Within HSE06+SOC, monoclinic Ag2 Bi1 S4 Sc1 (space group P2/m) is found to have a undoped carriers of each sign (600 K) of 4.4e+14 per cm³ and a undoped carriers of each sign (900 K) of 5.2e+16 per cm³.
tetragonal Ag1 La2 Y1 (space group P4mm) was studied in r2SCAN meta-GGA, where its plasma frequency equals 2.96 eV, its rms Fermi velocity equals 3.43 ×10⁵ m/s, its resistivity times mean free path equals 20.7 ×10⁻¹⁶ Ω m², its lowest plasma frequency equals 1.01 eV, its highest plasma frequency equals 3.55 eV and its resistivity times mean free path along best axis equals 14.5 ×10⁻¹⁶ Ω m².
Within DFT (PBEsol), a neutral Au interstitial in Sr2Au2Ge3 (space group P21/m) (28-atom cell) is found to have a density of states within about 0.4 eV of the Fermi level of 0.343 states/eV per atom.
Within r2SCAN+SOC, holes in CaTiS3 (space group Pnma) (remark: The undoped crystal's own electrons and holes change the coefficient by 10 μV/K or more up to 10¹⁸ per cm³ at 600 K and up to 10¹⁹ at 900 K, and the second set's often at heavier doping and lower temperature too. Those values, of which some even have their sign reversed, hang on the gap, and on giving electrons and holes the same relaxation time. r2SCAN usually makes a gap too narrow. HSE06 gives these bands a gap of 1.00 eV) is found to have a highest power factor over relaxation time (with a coefficient of at least 100 microvolt per K, 300 K) of 4.3 ×10¹⁰ W/(m K² s) and a highest power factor over relaxation time (with a coefficient of at least 100 microvolt per K, 600 K) of 22 ×10¹⁰ W/(m K² s).
Within DFT (PBEsol), tetragonal Ag2 Au1 Zr1 (space group I4/mmm) (remark: without LO-TO splitting) is found to have a top optical phonon of 195 cm-1.
Within r2SCAN+rVV10, rhombohedral In1 Se2 Y1 (space group R3m) is found to have a rms displacement along one axis at 0 K (Y) of 0.042 Å, a rms displacement along one axis at 0 K (In) of 0.062 Å and a rms displacement along one axis at 0 K (Se) of 0.045 Å.
A vacancy on the copper sublattice (V_Cu) in tetragonal Ag1 Cd1 Cu1 Ge1 Se4 (space group I4̄) (defect formation energy minimized over growth conditions) was studied in r2SCAN+rVV10 with HSE06 band edges, where its formation energy with Fermi level in mid gap equals 0.26 eV.
monoclinic As1 F4 Tl1 (space group C2) was studied in r2SCAN meta-GGA, where its field gradient Vzz (Tl) equals 5.80 ×10²¹ V/m², its field gradient's asymmetry (Tl) equals 0.04, its field gradient Vzz (As) equals -24.4 ×10²¹ V/m², its field gradient's asymmetry (As) equals 0.14, its quadrupole coupling size (As) equals 183 MHz and its highest NQR line (As) equals 91.8 MHz.
Within HSE06 hybrid DFT, triclinic Ca3 Cr3 O16 P4 (space group P1̄) is found to have a sizes of the largest moments within atomic spheres (Cr) of 3.12 μB.
Pmmn Cu3Sn(021) on P63mc CdSe(10-10) was studied in r2SCAN+rVV10 (remark: this method failed a lab check: work of separation), where its work of separation equals 0.838 J/m².
Within r2SCAN+rVV10, a self-trapped electron polaron in monoclinic As1 Ca6 P1 Sb2 (space group P2₁/c) (remark: no self-trapped carrier was found) is found to have a trapping energy of 0.00 eV.
Within r2SCAN+SOC, C18H14N4O2 (space group P-1) is found to have a valence spin splitting of 0.00 meV, a valence spin splitting coefficient α of 0.00 eV Å, a conduction spin splitting of 0.00 meV and a conduction spin splitting coefficient α of 0.00 eV Å.